{"compound": "AlB2 (aluminium diboride)", "space_group": "P6/mmm", "method": "DFT (r2SCAN)", "unit cell dimension a [Å]": 2.995, "length of lattice vector c [Å]": 3.263, "crystal density [g cm⁻³]": 3.184, "⟨dNN⟩ [Å]": 1.945, "expt.": "a = 3.005 Å (hexagonal), density 3.19 g/cm³ (298 K)"}
{"compound": "ordered In0.5Al1.5O3", "space_group": "P21/m", "method": "DFT (r2SCAN)", "volume [Å³ per atom]": 10.5}
{"compound": "rock-salt barium monosulfide", "system": "(110)-plane biaxial strain: -2.4%", "method": "revTPSS", "calculated electronic band gap [eV]": 2.13, "expt.": "unstrained BaS (rock salt, Fm-3m): band gap 3.8 eV (indirect)"}
{"compound": "Cl6GeH2Si", "space_group": "P3", "method": "r2SCAN+rVV10", "crystal density [g cm⁻³]": 2.09, "energy above the convex hull of competing phases [meV atom⁻¹]": 51, "cohesion energy [eV atom⁻¹]": 3.13}
{"compound": "AsBa2NaTe", "space_group": "P4/nmm", "method": "r2SCAN+rVV10", "crystal density [g cm⁻³]": 4.72, "cohesion energy [eV atom⁻¹]": 3.67}
{"compound": "CaCrSe4", "space_group": "I41/amd", "method": "PET-OMAD-S (machine-learned potential)", "volume [Å³ per atom]": 27.1}
{"compound": "Pt2ZnZr", "space_group": "Fm-3m", "method": "DFT (r2SCAN)", "crystal density [g cm⁻³]": 13.70, "cohesion energy [eV atom⁻¹]": 5.53, "DOS at EF [per eV per atom]": 0.46}
{"compound": "H6Mn2Sr", "space_group": "I41md", "system": "transition: Curie", "method": "PBE force theorem", "paramagnetic Curie temperature θp (force theorem) [K]": 1307, "width of the magnon spectrum from force-theorem calculations [meV]": 419, "spin-wave stiffness D from the magnetic force theorem [meV Å²]": 246}